Ba2PtAg (space group No. 38) was studied in DFT-r2SCAN, where its energy above hull equals 39 meV/atom, its cohesive energy equals 3.72 eV/atom, its states at Fermi level equals 0.59 per eV per atom, its unenhanced Sommerfeld coefficient equals 5.56 mJ/(mol K²), its density equals 7.41 g/cm³ and its formation energy with spin-orbit coupling equals -0.531 eV/atom. Within PET-OMAD-S (machine-learned potential), B33 HfPt (space group Cmcm) is found to have a lowest optical phonon at the zone centre (negative if imaginary) of 92.79 cm⁻¹, a mean linear thermal expansion coefficient at 300 K of 8.015 10⁻⁶/K, a mean Grüneisen parameter at 300 K of 1.922, a heat capacity at constant pressure at 300 K of 49.26 J/(mol K) and an entropy at 298.15 K of 83.78 J/(mol K). Within DFT-r2SCAN, Ba3Ag2In3 (space group No. 63) is found to have an energy above hull of 72 meV/atom, a cohesive energy of 2.81 eV/atom, a states at Fermi level of 0.83 per eV per atom, an unenhanced Sommerfeld coefficient of 15.68 mJ/(mol K²) and a density of 6.17 g/cm³. B2 VRu (space group Pm-3m) was studied in DFT-r2SCAN, where its vibrational entropy (50 K) equals 5.6 J/(mol K), its vibrational entropy (100 K) equals 20.8 J/(mol K), its vibrational entropy (200 K) equals 47.4 J/(mol K), its vibrational entropy (298 K) equals 65.4 J/(mol K), its vibrational entropy (600 K) equals 99.2 J/(mol K) and its vibrational entropy (1000 K) equals 124.4 J/(mol K). Within DFT-r2SCAN, CaGa2P2 (space group No. 194) is found to have an isochoric heat capacity (50 K) of 25.0 J/(mol K), an isochoric heat capacity (100 K) of 64.0 J/(mol K), an isochoric heat capacity (200 K) of 101.5 J/(mol K), an isochoric heat capacity (298 K) of 113.0 J/(mol K), an isochoric heat capacity (600 K) of 121.5 J/(mol K) and an isochoric heat capacity (1000 K) of 123.5 J/(mol K). Ca3Cu8Zn (space group No. 160) was studied in DFT-r2SCAN, where its energy above hull equals 69 meV/atom, its cohesive energy equals 3.31 eV/atom, its states at Fermi level equals 0.45 per eV per atom, its unenhanced Sommerfeld coefficient equals 12.7 mJ/(mol K²) and its density equals 6.07 g/cm³. Rb2ScNp3O12 (space group No. 166) was studied in DFT-r2SCAN, where its energy above hull equals 53 meV/atom, its cohesive energy equals 5.84 eV/atom, its states at Fermi level equals 0.58 per eV per atom, its unenhanced Sommerfeld coefficient equals 24.5 mJ/(mol K²), its density equals 5.81 g/cm³ and its formation energy with spin-orbit coupling equals -2.969 eV/atom. Co2Ni3 (space group No. 139) was studied in PBEsol+DMFT, where its electronic heat capacity coefficient γ equals 115.40 mJ/(mol K²).